Computed values

ordered PtGe₀.₅Si₀.₅ (space group P2₁/m) by DFT-PBE -> conventional cell volume 128.8 Å³, number of atoms in the cell 8, volume per atom 16.11 Å³
MgZnSe2 (space group I-42d) by optB86b-vdW -> conventional cell volume (16 atoms) 395.9 Å³
ScNiCu2 (space group Pmmn) by DFT-r2SCAN -> unit cell volume (8 atoms) 106.6 Å³, volume per atom 13.32 Å³
Cs₂F₆Si (space group Fm3̄m) by MACE-MPA-0+D3(BJ) (machine-learned potential) -> unit-cell volume (Z = 4) 727.8 Å³